Computed values

* Cu2TiS3 [C2/m]: vdW-DF3-opt2 (remark: doubtful: it includes the strain energy of another functional's geometry) formation energy from the elements -0.88 eV/atom